| Compound | Symmetry | System | Theory | Remark | Result | experimental value |
|---|---|---|---|---|---|---|
| hexagonal Sr2(NO3)(OH)3 | P-62m | La_Sr center, equilibrated with the crystal's decomposition phases | r²SCAN with HSE06 band edges | further charges may be stable | E_form at the VBM (q = +1) -2.04 eV | - |
| Ba5Nb0.5Ta3.5O15 | P-3m1 | random alloy | r2SCAN | - | enthalpy of mixing -0.2 meV atom⁻¹; solid-solution interaction parameter W -0.008 eV per shared site; D_calc 7.73 g/cm3; excess volume relative to Vegard's law 0.0 % | - |
| monoclinic SrNiSb | C2/m | - | r²SCAN+rVV10 | - | optical dielectric constant (real part, 633 nm) 1.3; optical dielectric constant (imaginary part, 633 nm) 12 | - |
| PdPt3Al4 | R3 | - | r2SCAN | - | D(EF) with spin-orbit interaction 0.17 per eV per atom | - |
| Ni(001) on Nb2O5(110) (B-type pentoxide structure) | - | - | r²SCAN+rVV10 | this method failed a lab check: a work of adhesion's change between two substrates | interface separation energy 1.58 J/m^2; work of adhesion (lesser of the work of separation and twice the metal surface energy) 1.58 J/m^2; θc 117 degrees | - |
| monoclinic KAgZrSeS2 | P21/m | - | r2SCAN | - | average phonon frequency of the K atoms 101 1/cm; average phonon frequency of the Ag atoms 94 1/cm; average phonon frequency of the Zr atoms 150 1/cm; average phonon frequency of the Se atoms 135 1/cm; average phonon frequency of the S atoms 235 1/cm | - |
| monoclinic HfI2Br2 | P2/c | - | r²SCAN + SOC | - | VB spin splitting 0.00 meV; valence-band spin-splitting coefficient α 0.00 eV Å; conduction-electron spin splitting 0.00 meV; k-linear conduction-band spin-splitting coefficient 0.00 eV Å | - |
| orthorhombic CdSiAsP | I212121 | - | r2SCAN | - | centre of the most intense infrared absorption band 461 1/cm; integrated intensity of the strongest infrared absorption band 297 km/mol; total IR intensity 1286 km/mol; largest ωLO among the polar modes 479 1/cm | - |
| AlAs(110)/AlP(110) heterostructure | - | - | r²SCAN+rVV10 with dielectric-dependent hybrid r²SCAN band edges | this method missed its lab check | CBO (AlAs relative to AlP) 0.39 eV | - |
| Cs8Au4HCl3 | R-3m | - | r²SCAN+rVV10 | - | formation energy from the elements -1.00 eV/atom | - |
| orthorhombic ZrGeSe3S | Cmc21 | absolute temperature 600 K | r²SCAN+rVV10 | - | cubic force at classical thermal amplitudes (% of harmonic) 24; 100 × τ_4ph⁻¹/τ_total⁻¹ for heat-carrying modes 11; percentage contribution of tunneling to thermal conductivity 3 | - |
| Ba8RhP3Br4 | R-3m | - | r²SCAN+rVV10 | - | average QTAIM charge of Ba 1.33 e; average QTAIM charge of Rh -1.60 e; average QTAIM charge of P -1.87 e; average QTAIM charge of Br -0.85 e | - |
| orthorhombic Ni3As2 | Ibam | - | r2SCAN | - | modulus of rigidity (G) 58.3 GPa; elastic modulus 154 GPa; ν 0.32; D_calc 8.20 g/cm3; bulk modulus 146 GPa; universal elastic anisotropy index 0.79 | Ni3As2 (tetragonal): density = 7.86 g/cm³ (273 K) |
| rhombohedral TiMo6S8 | R-3 | double counting: fixed, bands: pbesol, kelvin: 600 | PBEsol+DMFT at 600 K with a fixed double counting, paramagnetic | - | DMFT bandgap Eg in the PM phase 0.0 eV; DMFT quasiparticle mass enhancement m*/mb 2.16; electronic specific heat coefficient γ per formula unit from dynamical mean-field theory 40.0 mJ/(mol K²); maximum persistent local magnetic moment along one axis in the paramagnetic state (DMFT) 1.16 Bohr magnetons; largest instantaneous local magnetic moment along one axis from DMFT 1.77 Bohr magnetons | - |
| monoclinic RbHoGeS3 | P21/m | - | r²SCAN+rVV10 | 4f levels left out | distance to the convex hull 36 meV atom⁻¹; D_calc 4.25 g/cm3 | - |
| rhombohedral ordered Hg0.25Cd0.75S0.75Te0.25 | R3m | - | PET-MAD-S 1.6 (machine-learned potential) | - | C44 13.31 GPa; isotropic Poisson ratio (VRH) 0.370; vL (polycrystal) 3.568 km s⁻¹; transverse sound velocity vt of the polycrystalline aggregate 1.619 km s⁻¹; θD from the mean sound velocity 179.6 K | - |